First-principles data

At the r2SCAN+rVV10 with HSE06 band edges level, Mg on Sm's site in NaSmSe2 (space group R-3m) shows a zero phonon line (electron capture at charge 0) of 2.15 eV, a relaxation energy (electron capture at charge 0) of 0.54 eV, a mean phonon energy (electron capture at charge 0) of 19 meV, a lower bound on the Huang Rhys factor (electron capture at charge 0) of 28.8, a classical barrier to nonradiative capture (electron capture at charge 0) of 1.19 eV and an emission peak if radiative (electron capture at charge 0) of 1.61 eV.

According to r2SCAN+rVV10 with HSE06 band edges, Sb(i) in Sb2TeSe2 (space group #160) (remark: further charges may be stable) has a zero phonon line (hole capture at charge +1) of 0.38 eV, a relaxation energy (hole capture at charge +1) of 0.22 eV, a mean phonon energy (hole capture at charge +1) of 12 meV, a lower bound on the Huang Rhys factor (hole capture at charge +1) of 18.2 and a classical barrier to nonradiative capture (hole capture at charge +1) of 0.03 eV.

At the r2SCAN with HSE06 band edges level, Sc on Si's site in thortveitite (Sc2Si2O7) (space group C2/m) shows a zero phonon line (electron capture at charge 0) of 5.12 eV, a relaxation energy (electron capture at charge 0) of 0.97 eV, a mean phonon energy (electron capture at charge 0) of 71 meV, a lower bound on the Huang Rhys factor (electron capture at charge 0) of 13.7, a classical barrier to nonradiative capture (electron capture at charge 0) of 4.44 eV and an emission peak if radiative (electron capture at charge 0) of 4.15 eV.

At the r2SCAN with HSE06 band edges level, Cr(Al) in Al3O3N (space group #166) (9d site (0.5, 0, 0.5)) (remark: further charges may be stable) shows a zero phonon line (electron capture at charge +1) of 4.27 eV, a relaxation energy (electron capture at charge +1) of 0.88 eV, a mean phonon energy (electron capture at charge +1) of 92 meV, a lower bound on the Huang Rhys factor (electron capture at charge +1) of 9.6, a classical barrier to nonradiative capture (electron capture at charge +1) of 3.24 eV and an emission peak if radiative (electron capture at charge +1) of 3.39 eV.

According to r2SCAN with HSE06 band edges, v(Ba) in double perovskite barium indium tantalate (remark: further charges may be stable) has a zero phonon line (electron capture at charge -1) of 5.10 eV, a relaxation energy (electron capture at charge -1) of 1.11 eV, a mean phonon energy (electron capture at charge -1) of 48 meV, a lower bound on the Huang Rhys factor (electron capture at charge -1) of 23.1, a classical barrier to nonradiative capture (electron capture at charge -1) of 3.61 eV and an emission peak if radiative (electron capture at charge -1) of 3.99 eV.

At the r2SCAN with HSE06 band edges level, S on F's site in hexagonal RbMgF3 (space group P63/mmc) (site 12k at 0.17 0.33 0.58) (remark: further charges may be stable) shows a zero phonon line (hole capture at charge -1) of 5.23 eV, a relaxation energy (hole capture at charge -1) of 1.10 eV, a mean phonon energy (hole capture at charge -1) of 54 meV, a lower bound on the Huang Rhys factor (hole capture at charge -1) of 20.4, a classical barrier to nonradiative capture (hole capture at charge -1) of 3.91 eV and an emission peak if radiative (hole capture at charge -1) of 4.14 eV.

At the r2SCAN with HSE06 band edges level, O(F) in beta-barium fluorozirconate (Wyck. pos. 8m, x/a = 0, y/b = 0.07, z/c = 0.16) (remark: further charges may be stable) shows a zero phonon line (electron capture at charge 0) of 5.15 eV, a relaxation energy (electron capture at charge 0) of 2.22 eV, a mean phonon energy (electron capture at charge 0) of 52 meV, a lower bound on the Huang Rhys factor (electron capture at charge 0) of 42.9 and an emission peak if radiative (electron capture at charge 0) of 2.93 eV.

According to r2SCAN with HSE06 band edges, v(Mg) in ordered Mg0.75Zn0.25O (space group #221) (remark: further charges may be stable) has a zero phonon line (electron capture at charge -1) of 3.62 eV, a relaxation energy (electron capture at charge -1) of 1.26 eV, a mean phonon energy (electron capture at charge -1) of 64 meV, a lower bound on the Huang Rhys factor (electron capture at charge -1) of 19.8, a classical barrier to nonradiative capture (electron capture at charge -1) of 1.10 eV and an emission peak if radiative (electron capture at charge -1) of 2.36 eV.

At the r2SCAN with HSE06 band edges level, C(O) in LiScO2 (lithium scandium oxide) (space group #141) shows a zero phonon line (electron capture at charge +4) of 2.98 eV, a relaxation energy (electron capture at charge +4) of 1.35 eV, a mean phonon energy (electron capture at charge +4) of 95 meV, a lower bound on the Huang Rhys factor (electron capture at charge +4) of 14.2, a classical barrier to nonradiative capture (electron capture at charge +4) of 0.49 eV and an emission peak if radiative (electron capture at charge +4) of 1.63 eV.

At the HSE06 hybrid DFT level, N(i) in ordered Sc0.25Ga0.75N (space group #8) shows a zero phonon line (electron capture at charge +1) of 1.83 eV and a relaxation energy (electron capture at charge +1) of 1.19 eV.

According to r2SCAN+rVV10 with HSE06 band edges, v(S) in InSb2S4Cl (space group #12) (site multiplicity 4, Wyckoff letter i, coordinates 0.04, 0, 0.22) (remark: further charges may be stable) has a zero phonon line (hole capture at charge -2) of 1.20 eV, a relaxation energy (hole capture at charge -2) of 0.57 eV, a mean phonon energy (hole capture at charge -2) of 15 meV, a lower bound on the Huang Rhys factor (hole capture at charge -2) of 37.9, a classical barrier to nonradiative capture (hole capture at charge -2) of 0.18 eV and an emission peak if radiative (hole capture at charge -2) of 0.63 eV.

At the r2SCAN with HSE06 band edges level, In on Ge's site in In2Ge2O7 (space group Fd-3m) (remark: further charges may be stable) shows a zero phonon line (electron capture at charge 0) of 1.93 eV, a relaxation energy (electron capture at charge 0) of 0.98 eV, a mean phonon energy (electron capture at charge 0) of 62 meV, a lower bound on the Huang Rhys factor (electron capture at charge 0) of 15.7, a classical barrier to nonradiative capture (electron capture at charge 0) of 0.23 eV and an emission peak if radiative (electron capture at charge 0) of 0.95 eV.